DFT results

We ran r2SCAN meta-GGA on MnSn8Ge15O48 in P1 (remark: the magnetic order is undecided) and found that its net moment is 0.04 μB per atom. When CeHf7O16 in P1 is calculated with HSE06 hybrid DFT, the net moment is 0.00 μB per atom.